Simulation summary

Formula, Symmetry, Case, Theory, Result
Ni4Sb3Te5, "R3, no. 146", compare: mixture, PBEsol against the same mixture relaxed again, PBEsol energy relative to the mixture of competing phases 21 meV per atom
HfSc2B6, "P6/mmm, no. 191", -, r²SCAN, "phonon-limited basal-plane resistivity at room temperature 8.425 μΩ cm; ρ_c (phonon-limited, 300 K) 12.59 μΩ cm; electron-phonon coupling constant λ 0.300; average distance an electron travels between collisions at room temperature 14.44 nm"